When Al5InP2As4 (space group P3m1) (-1.5% biaxial strain in the (0001) plane) is calculated with DFT-r2SCAN, the onset of the high-absorption region (α ≥ 10/μm) is 3.074 eV, the optical reflectivity at a wavelength of 589 nm is 27.85 %, the real refractive index (589 nm) is 3.233, the optical constant k at λ = 589 nm is 0.075, the real refractive index (193 nm) is 1.546 and the optical constant k at λ = 193 nm is 2.838. When a cobalt-on-aluminum substitution (Co(Al)) in kyanite-type Al2GeO5 (space group P-1) (site 2i at 0.04 0.32 0.3) is calculated with r2SCAN with HSE06 band edges, the zero-phonon energy for electron capture at a centre of charge +1 is 4.60 eV, the relaxation energy E_rel (electron capture, initial charge +1) is 0.72 eV, the average vibrational quantum for electron capture by a centre of charge +1 is 90 meV, the lower limit of the Huang-Rhys parameter for electron capture at q = +1 is 8.0, the classical ΔE_b for nonradiative electron capture at charge +1 is 5.24 eV and the E_em (radiative e⁻ capture, initial charge +1) is 3.88 eV. We ran DFT-HSE06 on NaGaCl3 (space group P21/c) and found that its calculated E_g is 5.2 eV. When AgPt2 (space group I4/mmm) is calculated with DFT-PBEsol, the phonon-limited in-plane resistivity ρ_ab at 300 K is 13.23 μΩ·cm, the ρ_c (phonon-limited, 300 K) is 20.93 μΩ·cm, the λ_ep is 0.413 and the 300 K electron mean free path is 6.270 nm.